{"formula": "mu-Mo6Fe7", "xc": "r²SCAN", "E_hull [meV atom⁻¹]": 129, "cohesive energy E_c [eV per atom]": 4.98, "DOS at E_F [per eV per atom]": 0.95, "band value of the electronic specific heat coefficient [mJ/(mol K²)]": 29.1, "mass density [g/cm^3]": 9.29}
{"formula": "RhNi6Ag", "sg": "P4/mmm", "case": "fixed RhNi6Cu cell", "xc": "PBEsol+DMFT", "coefficient of the T-linear term in the electronic heat capacity [mJ/(mol K²)]": 64.816}
{"formula": "WRh2Al", "sg": "P4/mmm", "xc": "PBEsol+DMFT", "coefficient of the T-linear term in the electronic heat capacity [mJ/(mol K²)]": 2.580}
{"formula": "TaRh2", "sg": "I4_1/amd", "xc": "r²SCAN", "E_hull [meV atom⁻¹]": 0.0, "cohesive energy E_c [eV per atom]": 6.91, "DOS at E_F [per eV per atom]": 0.47, "band value of the electronic specific heat coefficient [mJ/(mol K²)]": 3.30, "mass density [g/cm^3]": 14.38, "ΔE_f with SOC [eV per atom]": -0.636}
{"formula": "FeSi4", "sg": "Fmmm", "xc": "PBEsol+DMFT", "coefficient of the T-linear term in the electronic heat capacity [mJ/(mol K²)]": 5.035}
{"formula": "AsTeCl", "sg": "P3m1", "xc": "r2SCAN+rVV10", "constant-volume heat capacity (Cv, 50 K) [J/(mol K)]": 32.1, "constant-volume heat capacity (Cv, 100 K) [J/(mol K)]": 56.7, "constant-volume heat capacity (Cv, 200 K) [J/(mol K)]": 69.3, "constant-volume heat capacity (Cv, 298 K) [J/(mol K)]": 72.3, "constant-volume heat capacity (Cv, 600 K) [J/(mol K)]": 74.1, "constant-volume heat capacity (Cv, 1000 K) [J/(mol K)]": 74.7}
{"formula": "BeCdSn2As4", "sg": "I-42m", "xc": "r2SCAN+rVV10", "entropy of lattice vibrations at 50 K [J/(mol K)]": 38.4, "entropy of lattice vibrations at 100 K [J/(mol K)]": 101.6, "entropy of lattice vibrations at 200 K [J/(mol K)]": 201.6, "entropy of lattice vibrations at 298 K [J/(mol K)]": 271.2, "entropy of lattice vibrations at 600 K [J/(mol K)]": 404.0, "entropy of lattice vibrations at 1000 K [J/(mol K)]": 504.8}
{"formula": "DyCuSn", "sg": "P63/mmc", "xc": "r²SCAN", "remark": "4f levels left out", "E_hull [meV atom⁻¹]": 52, "DOS at E_F [per eV per atom]": 0.27, "band value of the electronic specific heat coefficient [mJ/(mol K²)]": 1.95, "mass density [g/cm^3]": 8.83, "ΔE_f with SOC [eV per atom]": -0.628}
{"formula": "ZrMn6Ga2Sn4", "sg": "P6/mmm", "xc": "r²SCAN", "E_hull [meV atom⁻¹]": 50, "cohesive energy E_c [eV per atom]": 3.52, "DOS at E_F [per eV per atom]": 0.56, "band value of the electronic specific heat coefficient [mJ/(mol K²)]": 17.2, "mass density [g/cm^3]": 7.36, "ΔE_f with SOC [eV per atom]": -0.156}
{"formula": "Sn0.73Zr0.27O2 glass", "xc": "r2SCAN+rVV10", "remark": "a learned potential made the glass", "lattice vibrational entropy at 300 K [k_B per atom]": 2.32, "vibrational zero-point energy [meV atom⁻¹]": 68.8}
{"formula": "Y2Ni2Zn", "sg": "Immm", "xc": "PBEsol+DMFT", "coefficient of the T-linear term in the electronic heat capacity [mJ/(mol K²)]": 8.845}
{"formula": "Zr11Ni4Zn9", "sg": "Cmmm", "xc": "r²SCAN", "E_hull [meV atom⁻¹]": 5, "cohesive energy E_c [eV per atom]": 4.31, "DOS at E_F [per eV per atom]": 0.62, "band value of the electronic specific heat coefficient [mJ/(mol K²)]": 35.0, "mass density [g/cm^3]": 7.24}